Computed values

O7 Pb1 Ti3 (P2_1/m) by HSE -> calculated direct band gap 3.64 eV, D_calc 5.25 g/cm3, signed distance to the hull of all other phases (positive above) 42 meV/atom; vs experiment: density = 5790 kg/m³ (monoclinic)
Cr1 Ni3 Te4 (P-43m) by r²SCAN -> Cr spin moment magnitude (with SOC) 2.73 μ_B
Cu1 Mn3 Pt4 (Pmmm) by r²SCAN -> bulk modulus B_0 188 GPa
Ca4 Ge1 P4 (P4_2/nmc), H_i center, in the growth limit that most favours this defect by r2SCAN with HSE06 band edges -> E_form at the VBM (q = +1) 0.22 eV, E_form at the VBM (q = 0) 1.00 eV, E_form at the VBM (q = -1) 2.37 eV
Zr5Si3/silicon(100) contact, with Cl segregated at the interface by r2SCAN with HSE06 band edges (remark: this method failed its lab check) -> n-type Schottky barrier height 0.31 eV, p-type Schottky barrier height 0.81 eV
ordered Ba1.5Sr0.5SnO3 (P-3m1), n-type conduction by r2SCAN + spin-orbit coupling -> Seebeck coefficient α for a doping density of 1e+18/cm³ at 900 K -688 μV K⁻¹, Seebeck coefficient α for a doping density of 1e+19/cm³ at 900 K -490 μV K⁻¹, Seebeck coefficient α for a doping density of 1e+20/cm³ at 900 K -299 μV K⁻¹, Seebeck coefficient α for a doping density of 1e+21/cm³ at 900 K -145 μV K⁻¹
Sm3Ru (Pnma) by r²SCAN -> optical dielectric constant (real part, 633 nm) 2.3, dielectric loss factor ε″ at 633 nm wavelength 23
Ga1.792In0.208O3 (R-3c), randomly substituted solid solution by HSE -> calculated band gap E_g 4.23 eV
C26H32F2S2 (P-1) by r2SCAN+rVV10 -> V/N 8.8 Å³/atom
Mg2 N2 Zn1 (C2/m) by r²SCAN -> rms displacement u_rms of N along [100] at T = 298 K 0.083 angstrom, square root of the b-axis mean-square displacement of N at 298 K 0.076 angstrom, root-mean-square displacement of nitrogen along the c axis at 298 K 0.080 angstrom
Cd1 Na4 P2 (R-3m) by GW (G₀W₀@r2SCAN) -> calculated direct band gap 2.12 eV, quasiparticle renormalization factor Z at the VBM 0.73, quasi-particle pole strength at the conduction band bottom 0.78, calculated electronic band gap E_g with SOC included 1.94 eV, calculated min. direct gap (incl. SOC) 2.10 eV
α-Al2O3 (R-3c), Ge on Al's site next to Ge on Al's site by HSE (remark: shallow levels aren't counted) -> highest stable q 2 e